At the optB86b-vdW level, hexagonal YO (P6_3/mmc) shows a N(E) within ~0.2 eV of EF of 0.316 states/eV per atom.
According to r²SCAN+rVV10, triclinic C3H10ClN3S (P-1) has a m* of holes at 21° from the a-axis of 5.4 m₀ and an effective mass of holes at 22° to the ac-plane normal of 21 m₀.
At the r²SCAN+rVV10 level, C26H32N2O8 (P-1) shows a volume of 8.4 Å³ per atom.
According to r²SCAN+rVV10, orthorhombic AgGdBaS3 (Cmcm) (at 600 K) has a third-order anharmonic force in classically sampled thermal configurations as a percent of the harmonic force of 28, a four-phonon scattering as a percentage of all scattering of heat-carrying phonons of 20 and a percentage contribution of tunneling to thermal conductivity of 15.
According to r²SCAN with HSE06 band edges, the MoRh3/β-Ga2O3(100) contact (remark: this method failed its lab check) has a barrier height ΦBn of 0.42 eV and a barrier height ΦBp of 3.77 eV.
At the DFT (r2SCAN) level, ThCr2Si2-type Co2LaSi2 shows a phonon contribution to the Helmholtz free energy (T = 50 K) of 42 meV/atom, a phonon contribution to the Helmholtz free energy (T = 100 K) of 40 meV/atom, a phonon contribution to the Helmholtz free energy (T = 200 K) of 26 meV/atom, a phonon contribution to the Helmholtz free energy (T = 298 K) of 3 meV/atom, a phonon contribution to the Helmholtz free energy (T = 600 K) of -110 meV/atom and a phonon contribution to the Helmholtz free energy (T = 1000 K) of -318 meV/atom.
At the r²SCAN+rVV10 level, P42/mnm MgF2(100) on I41/amd ScPO4(110), fit 2 shows a work of separation per unit area of 1.66 J m⁻², a closest atomic contact across the interface of 1.95 Å and an interface dipole potential of 0.888 eV.
At the DFT (r2SCAN) level, paradamite (Zn2AsO5H) shows a mean Bader effective charge QB of Zn of 1.40 e, a mean Bader effective charge QB of H of 0.61 e, a mean Bader effective charge QB of As of 2.83 e and a mean Bader effective charge QB of O of -1.25 e.
At the DFT (r2SCAN) level, tetragonal Sn4LiSe5 (I4/m) shows a spin polarization of the current (negative for minority spin) of 0.00 %, a smallest principal value of the plasma frequency tensor of 2.82 eV, a max. eigenvalue of the ωp tensor of 4.06 eV, a ρλ product of 28.0 10⁻¹⁶ Ω m², a minimum ρλ over the transport axes of 18.8 10⁻¹⁶ Ω m² and a ρ × λ (worst-case axis) of 37.0 10⁻¹⁶ Ω m².
According to DFT (r2SCAN), orthorhombic Ag2Co2La7 (Imm2) has a small-sphere absorption in water over the 400–700 nm range of 18 μm²/μm³ and a small-sphere absorption in water over the 700–1350 nm range of 4.5 μm²/μm³.
At the DFT (r2SCAN) level, tetragonal In3Pd12W (P4/mmm) shows an average Bader volume of W of 13.9 Å³, an average Bader volume of Pd of 16.1 Å³ and an average Bader volume of In of 14.8 Å³.
According to DFT (r2SCAN), orthorhombic AuNiMg4La2 (Amm2) (remark: metallic, and in good metals electrons carry most of the heat) has a bulk/shear modulus ratio of 2.05, a longitudinal sound velocity of 4.01 km s⁻¹, a sound velocity vT (shear mode) of 2.18 km s⁻¹, an average acoustic velocity of 2.43 km s⁻¹, a Debye temperature θD of 253 K and an amorphous limit of the lattice thermal conductivity of 0.57 W/m-K.
At the r²SCAN+rVV10 level, tetragonal Cu2Bi2LaO4S2 (I4/mmm) shows a ΔHf of -1.55 eV atom⁻¹.
According to GAM, monoclinic Sn2Pb3CdS6 (Pm) (at 3 GPa) has a volume of 25.9 Å³ per atom.
According to DFT (r2SCAN), cubic Cu3BaLi4F12 (Im-3) has a B0 of 70 GPa.
At the r²SCAN with spin–orbit coupling level, holes in cubic Pb2ScTaO6 (Fm-3m) shows a largest ratio of power factor to scattering time at 300 K of 34 ×10¹⁰ W/(m K² s), a largest ratio of power factor to scattering time at 600 K of 80 ×10¹⁰ W/(m K² s) and a largest ratio of power factor to scattering time at 900 K of 110 ×10¹⁰ W/(m K² s).
At the DD-RSH-CAM level, a substitutional manganese impurity at the boron site in h-BN shows a donor level (+/0) above Ev of 1.92 eV, a donor level (+/0) below Ec of 4.81 eV, an acceptor level (0/−) above Ev of 3.46 eV, an acceptor level (0/−) below Ec of 3.28 eV, a double acceptor level (−/2−) above Ev of 6.52 eV and a double acceptor level (−/2−) below Ec of 0.22 eV.
According to DFT-PBEsol, Ag2CdGeSeTe3 (Aem2) (Cm order with 42% unlike pairs) has a ΔHf of -0.14 eV atom⁻¹.
According to r²SCAN+U+rVV10, rhombohedral Co3NiO8 (R-3m) has an energy cost of exfoliation per unit area (ΔE_exf) of 22.5 meV/Å^2, an energy of exfoliation of 51 meV/atom, a monolayer ionization potential of 8.75 eV and a 1L electron affinity of 7.22 eV.
At the DFT (r2SCAN) level, rhombohedral Zn3MgCa4 (R-3m) shows a g(EF) of 0.69 per eV per atom.
At the hybrid DFT (HSE06) level, tetragonal Ti2Sr2SbAsOF2 (I4mm) shows a calculated direct gap Eg^dir of 0.47 eV and a calculated Eg^SOC of 0.31 eV.
According to HSE06 with spin–orbit coupling, n-type carriers in triclinic GaInZnSe3S (P1) has a largest ratio of power factor to scattering time at 300 K of 1.8 ×10¹⁰ W/(m K² s), a largest ratio of power factor to scattering time at 600 K of 4.8 ×10¹⁰ W/(m K² s) and a largest ratio of power factor to scattering time at 900 K of 9.7 ×10¹⁰ W/(m K² s).
At the r²SCAN+U level, orthorhombic PuTlTeO6 (Ima2) shows an oxygen 2p occupation number per atom of 4.8 and a normalized first moment of the occupied O 2p projected density of states about the VBM of -2.43 eV.
At the SOGGA level, orthorhombic NbTaK2O6 (Imm2) (remark: doubtful: it includes the strain energy of another functional's geometry) shows a ΔHf of -2.63 eV atom⁻¹.